First-principles data

* ordered HfSn0.5Si0.5O4 (I-4m2): MACE-MPA-0 (machine-learned potential) unit-cell volume 294.6 Å³, number of atoms in the cell 24, volume per atom 12.28 Å³
* Sn3Ac (I4/mmm): r2SCAN unit cell volume 966.7 Å³, number of atoms in the cell 32, volume per atom 30.21 Å³
* In2GaN3 (P-3m1): PET-OMat-S+D3(BJ) (machine-learned potential) volume of the unit cell 70.05 Å³, number of atoms in the cell 6
* LaAuO2 (R-3m): r2SCAN cell volume V (hexagonal axes, Z = 3) 232.7 Å³
* Ga8P4As3Sb (P3m1): GFN1-xTB (tight binding) unit cell volume 380.4 Å³, number of formula units Z 1
* MgHf2Pd3 (P4/mmm): LDA conventional cell volume 99.70 Å³, number of atoms in the cell 6
* ordered In0.5Al0.5N (R3m): PBE volume of the unit cell (hexagonal axes) 318.6 Å³, number of atoms in the cell 24
* Cd2OSe (I-42d): N12 cell volume 343.5 Å³, number of atoms in the cell 16
* LiLa3SnS7 (P63): r2SCANh cell volume 562.6 Å³, number of atoms in the cell 24, volume per atom 23.44 Å³
* Sc2Zn2S2Se3 (P-3m1): rev-vdW-DF2 volume of the conventional unit cell 211.6 Å³, number of formula units Z 1, volume per atom 23.52 Å³
* ZnTi3Zr3Sb (R3): r2SCAN+rVV10 volume of the unit cell (hexagonal axes, 24 atoms) 459.4 Å³, volume per atom 19.14 Å³
* NaKO (Cmmm): r2SCAN volume of the unit cell 247.7 Å³, number of formula units Z 4
* α-GaPO4: r2SCAN cell volume 231.5 Å³, number of atoms in the cell 18
* InGa3Al2P6 (P-4m2): PET-OMat-S (machine-learned potential) cell volume (Z = 1) 260.9 Å³
* BiMgCaH (P4/nmm): PBEsol volume of the unit cell 170.4 Å³, number of atoms in the cell 8, volume per atom 21.29 Å³
* Cu2TeI6 (R-3): rVV10 cell volume V (hexagonal axes) 962.6 Å³, number of formula units Z 3
* Hf3Ge2 (P4/mbm): PBE+D3 unit cell volume (Z = 2) 184.5 Å³
* ordered In0.75Ga0.25Te (Cmcm): LDA unit cell volume 938.8 Å³, number of atoms in the cell 32, volume per atom 29.34 Å³
* NiO (P4/nmm): rev-vdW-DF2 cell volume (4 atoms) 41.66 Å³
* In2PdCo2 (I4/mmm): r2SCAN unit cell volume (10 atoms) 166.1 Å³
* Bi2AgPt (P-3m1): r2SCAN+rVV10 unit cell volume 96.44 Å³, number of formula units Z 1, volume per atom 24.11 Å³
* Zr4YSi3 (Cmcm): r2SCAN cell volume V (Z = 4) 646.4 Å³, volume per atom 20.20 Å³
* V2Nb4BaO16 (Amm2): PBE+U unit-cell volume (Z = 2) 610.0 Å³, volume per atom 13.26 Å³
* PdNbGe (Pnma): r2SCAN volume of the unit cell 190.3 Å³, number of atoms in the cell 12